HSE predicts that Cs2Au2Sn in Fdd2 has a calculated bandgap of 0.80 eV.
r²SCAN predicts that Cs2BaBe2F8 in R-3m has a calculated bandgap of 8.18 eV.
r²SCAN+U gives quadruple perovskite CeCu3Fe4O12 in Im-3 an average partial charge on cerium by Bader partitioning of 2.36 e, an average partial charge on copper by Bader partitioning of 1.26 e, an average partial charge on iron by Bader partitioning of 1.92 e and an average partial charge on oxygen by Bader partitioning of -1.15 e.
r²SCAN predicts that zinc chromate in Cmcm has a single-axis rms displacement u_rms (Zn, 0 K) of 0.044 Å, a single-axis rms displacement u_rms (Cr, 0 K) of 0.038 Å and a single-axis rms displacement u_rms (O, 0 K) of 0.060 Å.
r²SCAN+rVV10 predicts that CsGdZnSe3 in Cmcm has an upper limit of the phonon spectrum of 240 cm-1, a maximum longitudinal phonon frequency at the Gamma point of 240 cm-1, a phonon band centre of 119 cm-1, a θ_D (from mean phonon frequency) of 228 K, a max. phononic bandgap width of 10 cm-1 and an E_ZPE of 22.1 meV/atom.
r²SCAN+U gives K2NaFeF6 in Fm-3m (remark: has imaginary modes) a lowest phonon frequency ω_min (imaginary shown as negative) of -38 cm-1, an upper limit of the phonon spectrum of 564 cm-1 and a maximum longitudinal phonon frequency at the Gamma point of 564 cm-1.
r²SCAN gives AgZn3 in Pmm2 an average volume per atom of 14.9 Å³ per atom.
HSE predicts that a F–vacancy defect pair (F_O–Va_Be) in wurtzite beryllia (remark: another spin is within 0.1 eV) has a total spin moment for q = +2 of 1 Bohr magnetons and a total spin moment for q = +1 of 2 Bohr magnetons.